Compound & Space group & Functional & Result \\
\hline
Pd3Zn & I4/mmm & r2SCAN+SOC & unit cell volume 116.3 Å³; number of atoms in the cell 8 \\
Co1 F1 I1 & P2$_1$/m, no. 11 & r2SCAN+rVV10 & unit cell volume (6 atoms) 128.4 Å³ \\
wurtzite cadmium(II) sulfide & P6$_3$mc, no. 186 & PBE & unit cell volume (4 atoms) 104.1 Å³ \\
As2 Ba1 Ni1 & Pmma, no. 51 & r2SCAN & unit cell volume 209.6 Å³; number of atoms in the cell 8; volume per atom 26.20 Å³ \\